According to r²SCAN+U, FeNpO4 [P21/c] has a magnitude of m_s(Fe) with SOC of 3.47 μB and a magnitude of m_s(Np) with SOC of 1.01 μB.
At the r²SCAN+rVV10 level, NpBr3 [Cmcm] shows a magnitude of m_s(Np) with SOC of 3.64 μB.
At the r²SCAN+U level, K2PuHfO6 [Fm-3m] shows a magnitude of m_s(Pu) with SOC of 1.94 μB.
According to r2SCAN, Yb2Os2O7 [Imma] has a magnitude of m_s(Yb) with SOC of 0.57 μB and a total spin moment (SOC included) of 1.65 μB per formula unit.
According to r2SCAN, Rb3YbV2O8 [P-3m1] has a magnitude of m_s(Yb) with SOC of 0.86 μB and a total spin moment (SOC included) of 0.91 μB per formula unit.
According to r²SCAN+U, Mn2HfWO8 [Cmmm] has a magnitude of m_s(Mn) with SOC of 3.35 μB.
At the r²SCAN+rVV10 level, Cs2MgPu2S6 [C2/m] shows a magnitude of m_s(Pu) with SOC of 3.81 μB and a total spin moment (SOC included) of 7.72 μB per formula unit.
According to r²SCAN+U+rVV10, CsTlWCl6 [P312] has a magnitude of m_s(W) with SOC of 1.23 μB.
At the r2SCAN level, TiPdSb [P-62m] shows a magnitude of m_s(Ti) with SOC of 1.01 μB.
According to r2SCAN, Mg2Ir2Zn [Immm] has a magnitude of m_s(Ir) with SOC of 0.00 μB.
According to r²SCAN+rVV10, Tl2PuS3 [P21/m] has a magnitude of m_s(Pu) with SOC of 3.82 μB.
According to r2SCAN, MgTi2CoIr2Al2 [P-4m2] has a magnitude of m_s(Co) with SOC of 1.56 μB.
According to r²SCAN+rVV10, K3Ce3US8 [R-3m] has a magnitude of m_s(Ce) with SOC of 0.98 μB, a magnitude of m_s(U) with SOC of 1.78 μB and a total spin moment (SOC included) of 4.85 μB per formula unit.
At the r2SCAN level, Cs2PuO2F4 [C2/m] shows a magnitude of m_s(Pu) with SOC of 1.53 μB and a total spin moment (SOC included) of 1.87 μB per formula unit.
At the r2SCAN level, Pt2MnIn [Pmmn] shows a magnitude of m_s(Mn) with SOC of 4.13 μB.
According to r²SCAN+U, Fr2LiMoF6 [Fm-3m] has a magnitude of m_s(Mo) with SOC of 1.78 μB and a total spin moment (SOC included) of 3.00 μB per formula unit.